Computed values

HfGa2 [Cmmm] was studied in DFT-r2SCAN, where its mean Bader basin volume (Hf) equals 15.2 Å³ and its mean Bader basin volume (Ga) equals 18.2 Å³.